DFT results

compound  space group  method  remark  result
hexagonal AuLaSb  P6₃/mmc  r2SCAN  -  total magnetic moment 0.00 μB per formula unit
rhombohedral Nb₃Mg₂Tl₃O₁₄  R3̄m  r2SCAN  -  magnetic moment 0.00 μB/formula unit
B20 MnSi  P2₁3  r2SCAN  -  net magnetic moment 2.0 μB/formula unit
tetragonal WHf₂B₂  P4/mbm  r2SCAN  -  magnetic moment 0.00 μB/formula unit
triclinic BiLaSrBaO₆  P1̄  HSE06  -  net moment 0.00 μB per formula unit
rhombohedral ZnHgTl₂F₆  R3̄  HSE06  -  net magnetic moment per formula unit 0.00 μB
rhombohedral ScBi₃O₆  R3̄  r2SCAN  -  total spin moment 0.00 μB/formula unit
cubic HfCu₃LiTe₄  P4̄3m  r²SCAN+rVV10  -  net magnetic moment 0.00 μB/formula unit
orthorhombic CuNiSi₂  Cmm2  r2SCAN  -  net magnetic moment 0.00 μB per formula unit
monoclinic ZrHfI₄  P2₁/m  r²SCAN+rVV10  -  total magnetic moment 0.00 μB per formula unit
orthorhombic CdBa₂P₂  Cmc2₁  r2SCAN  -  magnetic moment per formula unit 0.00 μB
tetragonal NiCoLaP₂  I4̄m2  r2SCAN  -  total spin moment 1.72 μB per formula unit
monoclinic Co₂RhPt  P2/m  PBE  -  magnetic moment 4.76 μB/formula unit
monoclinic NbTiO₄  Pc  r²SCAN+U  -  magnetic moment per formula unit 0.00 μB
cubic Co₇B  Im3̄m  r2SCAN  -  magnetic moment 13.01 μB per formula unit
monoclinic Ni₂CuO₃  C2  r²SCAN+U  -  total magnetic moment 0.00 μB/formula unit
cubic Cr₃HfN₄  Pm3̄m  PBE  not the ground state  net moment per formula unit 8.15 μB
tetragonal Pt₈Fe₃CrMo₄  P4/mmm  r2SCAN  -  magnetic moment 7.11 μB per formula unit
B1 CaS  -  r2SCAN  -  magnetic moment 0.00 μB/formula unit
CsBiS2  P21/m  r²SCAN+rVV10  -  net moment 0.00 μB/formula unit
L12 Ni3Pt  Pm-3m  PBEsol  -  total magnetic moment 2.35 μB/formula unit
trigonal Pd₂Fe  P3̄m1  r2SCAN  -  magnetic moment per formula unit 3.8 μB
monoclinic CrP₄  Cc  r2SCAN  -  total magnetic moment 0.00 μB per formula unit
monoclinic Rh₆CoV₃  P2₁/m  r2SCAN  -  total spin moment 0.1 μB per formula unit
SiHCl  P21/m  rev-vdW-DF2  -  magnetic moment 0.00 μB/formula unit
cubic Fe₃As  Pm3̄n  r2SCAN  -  total spin moment 7.96 μB/formula unit
rhombohedral GdNa₂CsBr₆  R3  r²SCAN+rVV10  -  total magnetic moment 7.0 μB per formula unit
monoclinic MnGaCu₂Se₄  C2  PBEsol  another spin order may be lower  magnetic moment 4.0 μB per formula unit
rhombohedral Mg₅SeS₄  R3̄m  HSE06  -  net magnetic moment per formula unit 0.00 μB
HfZrCrN3  P3m1  PBE  -  magnetic moment 0.00 μB/formula unit
trigonal PoTeSe  P3m1  rev-vdW-DF2  -  magnetic moment 0.00 μB/formula unit
orthorhombic PtRh₅La₂B₄  Pmmm  r2SCAN  -  magnetic moment 0.00 μB/formula unit